Calculated properties

Compound; Space group; Method; Remark; Result
monoclinic V2O3; P21/c, monoclinic; r2SCAN+U; -; "volume of the unit cell 223.4 Å³; number of atoms in the cell 20"
NaCl-type RbBr; -; DFT (LDA); -; volume of the unit cell (8 atoms) 296.6 Å³
orthorhombic PdNiTi2; Cmmm, orthorhombic; EAM (force field); doubtful: it relaxed to a cell whose proportions differ from the given one's by over 8%; "cell volume V (8 atoms) 123.5 Å³; volume per atom 15.44 Å³"
monoclinic Tc2WCsAs3; P21/m, monoclinic; r2SCAN+rVV10; -; volume of the conventional unit cell (Z = 2) 354.3 Å³
orthorhombic Co2SrO4; Pmmn, orthorhombic; DFT (r2SCAN); -; cell volume (28 atoms) 320.6 Å³
Lu2NiZnO6; C2/m; vdW-DF-cx; -; unit cell volume (20 atoms) 212.2 Å³
Co2Pd2Ni3; Imm2; DFT-PBEsol; -; "unit cell volume 164.2 Å³; number of atoms in the cell 14"
trigonal Pb2SSe; P3m1, trigonal; DFT (r2SCAN); -; "conventional cell volume 116.4 Å³; number of atoms in the cell 4; volume per atom 29.11 Å³"
SrCaTi2O6; Fm-3m; DFT (r2SCAN); -; "conventional cell volume 467.4 Å³; number of formula units Z 4; volume per atom 11.69 Å³"
monoclinic VYI5; C2/m, monoclinic; r2SCAN+U+rVV10; -; unit cell volume (Z = 4) 1059 Å³
orthorhombic PdNiTe; Pnma, orthorhombic; r2SCAN+rVV10; -; "unit-cell volume 196.7 Å³; number of atoms in the cell 12"
half-Heusler MgCuBi; F-43m; PET-OMAD-S (machine-learned potential); -; unit-cell volume (Z = 4) 254.0 Å³
tetragonal ZnMgO2; P4/mmm, tetragonal; PET-MAD-S 1.6 (machine-learned potential); -; "unit-cell volume 38.09 Å³; number of formula units Z 1"
triclinic Cr2FePbF8; P-1, triclinic; r2SCAN+U; -; volume of the conventional unit cell (12 atoms) 167.9 Å³
LiK2BiI6; R3; DFT-PBEsol; -; "cell volume V (hexagonal axes) 1201 Å³; number of formula units Z 3; volume per atom 40.02 Å³"
Bi2Te3-type In2Te3; -; r2SCAN+D3(BJ); -; "volume of the conventional unit cell (hexagonal axes) 462.7 Å³; number of atoms in the cell 15"
hexagonal AlBeLiO3; P63mc, hexagonal; DFT (r2SCAN); -; "unit cell volume (Z = 2) 91.68 Å³; volume per atom 7.640 Å³"
trigonal Ti3LiS4; P-3m1, trigonal; DFT (r2SCAN); -; unit cell volume (Z = 1) 123.6 Å³
monoclinic FeSc2C2; C2/m, monoclinic; DFT (r2SCAN); -; "unit-cell volume (20 atoms) 267.6 Å³; volume per atom 13.38 Å³"
rhombohedral ScSbS3; R3c, rhombohedral; DFT (LDA); -; "unit cell volume (hexagonal axes) 667.1 Å³; number of formula units Z 6"
orthorhombic P2O5; Fdd2, orthorhombic; DFT (r2SCAN); -; "volume of the unit cell 708.7 Å³; number of atoms in the cell 56; volume per atom 12.66 Å³"
rhombohedral InGaO3; R3c, rhombohedral; DFT-PBE; -; "volume of the conventional unit cell (hexagonal axes) 345.5 Å³; number of formula units Z 6"
hexagonal BiIn7; P-6m2, hexagonal; TPSS; -; volume of the conventional unit cell (Z = 1) 217.6 Å³
ThCr2Si2-type Co2SrSi2; -; DFT (LDA); -; "unit cell volume 154.5 Å³; number of atoms in the cell 10; volume per atom 15.45 Å³"